We ran r²SCAN on CdHgK (Pmna, No. 53) and found that its ρ_calc is 6.21 g/cm^3, its decomposition energy ΔEd (compound minus competing phases) is 22 meV per atom, its cohesion energy is 0.99 eV per atom and its DOS at EF is 0.57 per eV per atom. In the lab, Sr3P2O8 (R-3m) shows a density of 4.53 g/cm³ (trigonal). We ran r2SCAN+rVV10 on alpha-Sr3P2O8 and found that its ρ_calc is 4.59 g/cm^3, its decomposition energy ΔEd (compound minus competing phases) is -63 meV per atom and its cohesion energy is 5.97 eV per atom. When Mn2SiN3 (Cc, No. 9) is calculated with r²SCAN, the ρ_calc is 4.65 g/cm^3, the decomposition energy ΔEd (compound minus competing phases) is 70 meV per atom and the cohesion energy is 5.07 eV per atom. In experiments on PdK2O2 (Immm), the density is 4.44 g/cm³ (X-ray density, X-ray diffraction). When PdK2O2 (Immm, No. 71) is calculated with r2SCAN+rVV10, the ρ_calc is 4.56 g/cm^3, the decomposition energy ΔEd (compound minus competing phases) is -88 meV per atom and the cohesion energy is 3.63 eV per atom. When CrLiK2F6 (Fm-3m, No. 225) is calculated with r2SCAN+U, the ρ_calc is 3.33 g/cm^3. We ran r²SCAN on Zn3RuLi2 (P-3m1, No. 164) and found that its ρ_calc is 6.37 g/cm^3, its cohesion energy is 2.48 eV per atom and its DOS at EF is 0.31 per eV per atom. When Rh2LaB2 (Fddd, No. 70) is calculated with r²SCAN, the ρ_calc is 8.06 g/cm^3, the decomposition energy ΔEd (compound minus competing phases) is -13 meV per atom, the cohesion energy is 6.20 eV per atom and the DOS at EF is 0.38 per eV per atom. Measurements on Ga2ZnSe4 (I-4) find a density of 5.21 g/cm³ (defect chalcopyrite, structure uncertain). We ran r2SCAN+D3 on defect chalcopyrite Ga2ZnSe4 (I-4, No. 82) and found that its ρ_calc is 5.21 g/cm^3 and its decomposition energy ΔEd (compound minus competing phases) is -28 meV per atom. When IrEuGe (Pnma, No. 62) is calculated with r²SCAN, the ρ_calc is 11.73 g/cm^3, the decomposition energy ΔEd (compound minus competing phases) is 18 meV per atom, the cohesion energy is 5.12 eV per atom and the DOS at EF is 1.05 per eV per atom. When BeCN2 (Pmc21) is calculated with r²SCAN, the ρ_calc is 1.94 g/cm^3 and the cohesion energy is 5.82 eV per atom. We ran r2SCAN+rVV10 on Li6OF4 (R-3m) and found that its ρ_calc is 2.25 g/cm^3, its decomposition energy ΔEd (compound minus competing phases) is 48 meV per atom and its cohesion energy is 4.29 eV per atom. When EuB2OF6 (P1, No. 1) is calculated with r2SCAN+rVV10, the ρ_calc is 4.63 g/cm^3, the decomposition energy ΔEd (compound minus competing phases) is 34 meV per atom and the cohesion energy is 5.68 eV per atom.